| Compound | Space group | Case | Functional | Remark | Result |
|---|---|---|---|---|---|
| Cu2MgSnS4 | I-42m | at 300 K | r2SCAN meta-GGA | - | lattice thermal conductivity (a) 6.0 W/(m K); lattice thermal conductivity (b) 6.0 W/(m K); lattice thermal conductivity (c) 5.4 W/(m K) |
| schafarzikite-type NiSb2O4 | - | for T = 300 K | r²SCAN+U | - | lattice thermal conductivity (a) 2.7 W/(m K); lattice thermal conductivity (b) 2.7 W/(m K); lattice thermal conductivity (c) 3.7 W/(m K) |
| calcium titanium oxide CaTi4O9 | P4/n | for T = 600 K | r2SCAN meta-GGA | - | lattice thermal conductivity 3.2 W/(m K); isotopically pure lattice thermal conductivity 3.2 W/(m K); lattice thermal conductivity in 100 nm grains 2.9 W/(m K); lattice thermal diffusivity 1.0 mm²/s; isochoric heat capacity 3.10 MJ/(m³ K); heat capacity weighted anharmonic linewidth percent of frequency 3.3 |
| SrCa5O6 | C2/m | at 600 K | r2SCAN meta-GGA | - | lattice thermal conductivity 4.4 W/(m K); isotopically pure lattice thermal conductivity 4.4 W/(m K); lattice thermal conductivity in 100 nm grains 3.3 W/(m K); lattice thermal diffusivity 1.6 mm²/s; isochoric heat capacity 2.77 MJ/(m³ K); heat capacity weighted anharmonic linewidth percent of frequency 4.9 |
| ScPSe2S2 | P-1 | for T = 600 K | r²SCAN+rVV10 | - | lattice thermal conductivity (a) 1.7 W/(m K); lattice thermal conductivity (b) 1.3 W/(m K); lattice thermal conductivity (c) 0.46 W/(m K) |
| LaYS3 | Pnma | at 600 K | r²SCAN+rVV10 | - | lattice thermal conductivity (a) 0.82 W/(m K); lattice thermal conductivity (b) 0.74 W/(m K); lattice thermal conductivity (c) 0.70 W/(m K) |
| lanthanum silver tin sulfide La3AgSnS7 | P6_3 | for T = 600 K | r2SCAN meta-GGA | - | lattice thermal conductivity (a) 0.76 W/(m K); lattice thermal conductivity (b) 0.76 W/(m K); lattice thermal conductivity (c) 1.2 W/(m K) |
| intermetallic Rh2Al9 | P2_1/c | for T = 300 K | r2SCAN meta-GGA | metallic, and in good metals electrons carry most of the heat; the lattice part leaves out scattering by electrons, so may be too high | lattice thermal conductivity (a) 2.5 W/(m K); lattice thermal conductivity (b) 2.4 W/(m K); lattice thermal conductivity (c) 2.5 W/(m K) |
| BiB3O6 | Pca21 | at 600 K | r2SCAN meta-GGA | - | lattice thermal conductivity 3.3 W/(m K); isotopically pure lattice thermal conductivity 3.3 W/(m K); lattice thermal conductivity in 100 nm grains 3.0 W/(m K); lattice thermal diffusivity 0.85 mm²/s; isochoric heat capacity 3.83 MJ/(m³ K); heat capacity weighted anharmonic linewidth percent of frequency 2.4 |
| V(SeO3)2 | P2_1/c | for T = 600 K | r²SCAN+U | - | lattice thermal conductivity (a) 2.9 W/(m K); lattice thermal conductivity (b) 1.6 W/(m K); lattice thermal conductivity (c) 2.2 W/(m K) |
| BaZn(CO3)F2 | P63/m | at 300 K | r2SCAN meta-GGA | - | lattice thermal conductivity 1.9 W/(m K); isotopically pure lattice thermal conductivity 1.9 W/(m K); lattice thermal conductivity in 100 nm grains 1.6 W/(m K); lattice thermal diffusivity 0.77 mm²/s; isochoric heat capacity 2.44 MJ/(m³ K); heat capacity weighted anharmonic linewidth percent of frequency 4.2 |
| LaSb5O12 | R-3m | for T = 600 K | r2SCAN meta-GGA | - | lattice thermal conductivity 2.8 W/(m K); isotopically pure lattice thermal conductivity 2.8 W/(m K); lattice thermal conductivity in 100 nm grains 2.2 W/(m K); lattice thermal diffusivity 1.0 mm²/s; isochoric heat capacity 2.70 MJ/(m³ K); heat capacity weighted anharmonic linewidth percent of frequency 3.3 |
| V5Te4 | C2/m | at 600 K | r2SCAN meta-GGA | - | lattice thermal conductivity (a) 2.0 W/(m K); lattice thermal conductivity (b) 5.3 W/(m K); lattice thermal conductivity (c) 2.1 W/(m K) |
| calcium magnesium bismuth nitride Ca2MgBiN | P4/mmm | for T = 600 K | r2SCAN meta-GGA | metallic, and in good metals electrons carry most of the heat; the lattice part leaves out scattering by electrons, so may be too high | lattice thermal conductivity 2.4 W/(m K); isotopically pure lattice thermal conductivity 2.4 W/(m K); lattice thermal conductivity in 100 nm grains 2.0 W/(m K); lattice thermal diffusivity 1.3 mm²/s; isochoric heat capacity 1.90 MJ/(m³ K); heat capacity weighted anharmonic linewidth percent of frequency 5.4 |
| manganese gallium selenide MnGaSe3 | Cmc2_1 | for T = 600 K | r²SCAN+rVV10 | metallic, and in good metals electrons carry most of the heat; the lattice part leaves out scattering by electrons, so may be too high | lattice thermal conductivity 1.8 W/(m K); isotopically pure lattice thermal conductivity 1.8 W/(m K); lattice thermal conductivity in 100 nm grains 1.5 W/(m K); lattice thermal diffusivity 1.0 mm²/s; isochoric heat capacity 1.79 MJ/(m³ K); heat capacity weighted anharmonic linewidth percent of frequency 3.6 |
| magnesium rhodium iridium oxide Mg2RhIrO6 | R3 | for T = 300 K | r2SCAN meta-GGA | - | lattice thermal conductivity (a) 11 W/(m K); lattice thermal conductivity (b) 11 W/(m K); lattice thermal conductivity (c) 13 W/(m K) |
| DyBi2O4Br | P4/mmm | at 600 K | r2SCAN meta-GGA | - | lattice thermal conductivity 3.3 W/(m K); isotopically pure lattice thermal conductivity 3.3 W/(m K); lattice thermal conductivity in 100 nm grains 2.7 W/(m K); lattice thermal diffusivity 1.4 mm²/s; isochoric heat capacity 2.28 MJ/(m³ K); heat capacity weighted anharmonic linewidth percent of frequency 6.3 |
| Ag2MgGeTe4 | I-42m | for T = 300 K | r²SCAN+rVV10 | - | lattice thermal conductivity (a) 0.97 W/(m K); lattice thermal conductivity (b) 0.97 W/(m K); lattice thermal conductivity (c) 0.67 W/(m K) |
| strontium yttrium scandium telluride SrYScTe4 | P2/m | for T = 600 K | r²SCAN+rVV10 | - | lattice thermal conductivity (a) 1.8 W/(m K); lattice thermal conductivity (b) 1.9 W/(m K); lattice thermal conductivity (c) 1.2 W/(m K) |
| calcium manganese arsenide Ca2MnAs2 | Ibam | for T = 600 K | r2SCAN meta-GGA | - | lattice thermal conductivity 1.7 W/(m K); isotopically pure lattice thermal conductivity 1.7 W/(m K); lattice thermal conductivity in 100 nm grains 1.3 W/(m K); lattice thermal diffusivity 0.97 mm²/s; isochoric heat capacity 1.70 MJ/(m³ K); heat capacity weighted anharmonic linewidth percent of frequency 3.6 |
| Nb2PdSe2S4 | C2/m | for T = 600 K | r²SCAN+rVV10 | - | lattice thermal conductivity 7.2 W/(m K); isotopically pure lattice thermal conductivity 7.3 W/(m K); lattice thermal conductivity in 100 nm grains 4.9 W/(m K); lattice thermal diffusivity 3.7 mm²/s; isochoric heat capacity 1.98 MJ/(m³ K); heat capacity weighted anharmonic linewidth percent of frequency 1.8 |
| CuSnIrS4 | Imma | at 600 K | r2SCAN meta-GGA | - | lattice thermal conductivity (a) 3.0 W/(m K); lattice thermal conductivity (b) 3.7 W/(m K); lattice thermal conductivity (c) 3.2 W/(m K) |
| magnesium gallium chromium sulfide MgGaCrS4 | Imma | for T = 600 K | r2SCAN meta-GGA | - | lattice thermal conductivity 3.4 W/(m K); isotopically pure lattice thermal conductivity 3.4 W/(m K); lattice thermal conductivity in 100 nm grains 2.3 W/(m K); lattice thermal diffusivity 1.6 mm²/s; isochoric heat capacity 2.09 MJ/(m³ K); heat capacity weighted anharmonic linewidth percent of frequency 3.5 |
| gadolinium sesquichloride | C2/m | for T = 300 K | r²SCAN+rVV10 | - | lattice thermal conductivity (a) 2.3 W/(m K); lattice thermal conductivity (b) 5.5 W/(m K); lattice thermal conductivity (c) 2.0 W/(m K) |
| titanium vanadium oxide TiVO4 | C2/m | for T = 300 K | r²SCAN+U | - | lattice thermal conductivity 9.1 W/(m K); isotopically pure lattice thermal conductivity 9.2 W/(m K); lattice thermal conductivity in 100 nm grains 5.8 W/(m K); lattice thermal diffusivity 3.6 mm²/s; isochoric heat capacity 2.57 MJ/(m³ K); heat capacity weighted anharmonic linewidth percent of frequency 2.1 |
| CaFeSn2O6 | P42/nmc | at 300 K | r²SCAN+U | - | lattice thermal conductivity 4.6 W/(m K); isotopically pure lattice thermal conductivity 4.7 W/(m K); lattice thermal conductivity in 100 nm grains 3.3 W/(m K); lattice thermal diffusivity 1.7 mm²/s; isochoric heat capacity 2.75 MJ/(m³ K); heat capacity weighted anharmonic linewidth percent of frequency 2.4 |
| Sr6Ni5O15 | R32 | at 600 K | r²SCAN+U | - | lattice thermal conductivity 1.5 W/(m K); isotopically pure lattice thermal conductivity 1.5 W/(m K); lattice thermal conductivity in 100 nm grains 1.4 W/(m K); lattice thermal diffusivity 0.48 mm²/s; isochoric heat capacity 3.12 MJ/(m³ K); heat capacity weighted anharmonic linewidth percent of frequency 7.8 |
| tantalum boride Ta5B6 | Cmmm | for T = 600 K | r2SCAN meta-GGA | metallic, and in good metals electrons carry most of the heat; the lattice part leaves out scattering by electrons, so may be too high | lattice thermal conductivity 25 W/(m K); isotopically pure lattice thermal conductivity 25 W/(m K); lattice thermal conductivity in 100 nm grains 15 W/(m K); lattice thermal diffusivity 7.0 mm²/s; isochoric heat capacity 3.54 MJ/(m³ K); heat capacity weighted anharmonic linewidth percent of frequency 1.1 |
| trechmannite AgAsS2 | - | for T = 300 K | r2SCAN meta-GGA | - | lattice thermal conductivity (a) 0.71 W/(m K); lattice thermal conductivity (b) 0.71 W/(m K); lattice thermal conductivity (c) 0.50 W/(m K) |
| ordered Ba0.25Sr0.75ZrO3 | Pm | for T = 300 K | r2SCAN meta-GGA | - | lattice thermal conductivity 2.7 W/(m K); isotopically pure lattice thermal conductivity 2.7 W/(m K); lattice thermal conductivity in 100 nm grains 2.2 W/(m K); lattice thermal diffusivity 1.1 mm²/s; isochoric heat capacity 2.42 MJ/(m³ K); heat capacity weighted anharmonic linewidth percent of frequency 3.8 |
| magnesium iron oxide MgFe2O5 | Cmcm | for T = 300 K | r²SCAN+U | - | lattice thermal conductivity (a) 6.0 W/(m K); lattice thermal conductivity (b) 7.7 W/(m K); lattice thermal conductivity (c) 8.4 W/(m K) |
| BiCuO3 | P21/c | at 600 K | r2SCAN meta-GGA | - | lattice thermal conductivity (a) 1.8 W/(m K); lattice thermal conductivity (b) 2.3 W/(m K); lattice thermal conductivity (c) 1.0 W/(m K) |